PBE0 predicts that Cs$_{2}$LaF$_{5}$ (Pnma) has a volume of 22.3 Å³ per atom. r²SCAN+rVV10 gives WMo$_{3}$Te$_{2}$Se$_{2}$S$_{4}$ (P3m1) a nearest neighbours (Mo–S) of 2.43 Å, a nearest neighbours (W–S) of 2.43 Å, a nearest neighbours (Mo–Se) of 2.52 Å and a nearest neighbours (Mo–Te) of 2.68 Å. r²SCAN+rVV10 predicts that LiTl$_{2}$RhBr$_{6}$ (P-3m1) has a mean phonon frequency (Li) of 255 cm-1, a mean phonon frequency (Tl) of 32 cm-1, a mean phonon frequency (Rh) of 196 cm-1 and a mean phonon frequency (Br) of 109 cm-1. r²SCAN gives the Ba$_{7}$Al$_{4}$Ge$_{9}$(111) surface (Fmm2) (outermost layer Al, subsurface Ba) a work function of 3.19 eV. r²SCAN gives kyanite-type Al$_{2}$GeO$_{5}$ (temperature: 300) a lattice thermal conductivity along c at 300 K by the Boltzmann equation in r2SCAN of 22.81 W/(m K). r²SCAN gives Ni$_{2}$HfSb (P6$_{3}$/mmc) a rms displacement along one axis at 0 K (Ni) of 0.044 Å, a rms displacement along one axis at 0 K (Hf) of 0.031 Å and a rms displacement along one axis at 0 K (Sb) of 0.034 Å. r²SCAN predicts that beryllium diboride (P6$_{3}$mc) has a shear modulus of 152 GPa and a Young's modulus of 352 GPa. Experimentally, BeB2 (P6/mmm) has a shear modulus of 154 GPa (ceramic, contains a small amount of Be2B, sample density 2.25 g/cm3). r²SCAN+rVV10 gives CCPS (P2$_{1}$/c) a mean Bader basin volume (Cu) of 14.8 Å³, a mean Bader basin volume (Cr) of 10.2 Å³, a mean Bader basin volume (P) of 11.1 Å³ and a mean Bader basin volume (S) of 24.9 Å³. PBEsol + SOC predicts that TiW (Amm2) has a plasma energy of 4.2 eV, a root mean square Fermi speed of 0.30 ×10⁶ m/s, a coupling weighted logarithmic mean phonon energy of 19 meV, a coupling weighted root mean square phonon energy of 22 meV, a lambda times mean square phonon energy of 300 meV² and a phonon energy below which half of lambda lies of 21 meV. r²SCAN+rVV10 predicts that SrSb$_{3}$Se$_{6}$ (P2$_{1}$/m) has a nearest neighbours (Sb–Se) of 2.63 Å and a nearest neighbours (Sr–Se) of 3.12 Å. r²SCAN predicts that BaAg6Ge2 (P4/mmm) has a formation energy of -0.17 eV per atom. r²SCAN predicts that CaY$_{4}$Cu$_{5}$ (P4/mmm) has a volume of 21.1 Å³ per atom. r²SCAN+rVV10 gives BiAuIn$_{4}$Se$_{8}$ (R3m) a nearest neighbours (Au–Se) of 2.53 Å, a nearest neighbours (In–Se) of 2.61 Å and a nearest neighbours (Bi–Se) of 2.84 Å. r²SCAN+rVV10 predicts that Sn(101) [I4$_{1}$/amd] on a Mo$_{2}$GaC(10-10) [P6$_{3}$/mmc] substrate, fit 2 has a work of separation of 1.47 J/m², a shortest distance across of 2.38 Å and a contact potential of -0.167 eV. HSE06 + SOC predicts that n-type carriers in BaCu$_{2}$GeSeS$_{3}$ (P1) has a Seebeck coefficient at 300 K (doping 1e+18 per cm³) of -385 μV/K, a Seebeck coefficient at 300 K (doping 1e+19 per cm³) of -196 μV/K and a Seebeck coefficient at 300 K (doping 1e+20 per cm³) of -60 μV/K. r²SCAN+rVV10 gives Cs$_{2}$MnNp$_{2}$S$_{6}$ (C2/m) a magnetic moment of 0.00 μB per atom. r²SCAN shifted to the HSE06 gap gives KNa$_{2}$CuO$_{2}$ (I4mm) a refractive index at long wavelengths of 1.74, an electronic permittivity of 3.01, a refractive index at 589 nm of 1.78, a birefringence at long wavelengths of 0.045, a birefringence at 589 nm of 0.047 and a Abbe number of 21. HSE gives the zirconium monosulfide(101) surface (I4$_{1}$md) (outermost layer a half-occupied layer of S, subsurface Zr, from the bulk band edges) a surface ionization energy of 3.72 eV. r²SCAN predicts that TiInBi (Ima2) has a nearest neighbours (Ti–Ti) of 2.83 Å, a nearest neighbours (Ti–In) of 2.97 Å and a nearest neighbours (Ti–Bi) of 3.01 Å. r²SCAN predicts that AgInSnS$_{4}$ (Imma) has a bulk modulus of 70 GPa. r²SCAN predicts that ferroelectric sodium nitrite has a quadrupole coupling size (N) of 6.02 MHz, a highest NQR line (N) of 5.06 MHz, a field gradient Vzz (O) of -19.7 ×10²¹ V/m², a field gradient's asymmetry (O) of 0.55, a quadrupole coupling size (O) of 12.2 MHz and a highest NQR line (O) of 3.48 MHz. r²SCAN shifted to the HSE06 gap predicts that Ho(SeO$_{3}$)Cl (Pnma) has a refractive index at long wavelengths of 1.79, an electronic permittivity of 3.20, a refractive index at 589 nm of 1.82, a birefringence at long wavelengths of 0.093, a birefringence at 589 nm of 0.101 and a Abbe number of 42. HSE predicts that BaMgGe (P2$_{1}$3) has a calculated band gap of 0.82 eV. r²SCAN predicts that Co$_{2}$RhIr$_{9}$ (P4/mmm) has a calculated band gap of 0.00 eV.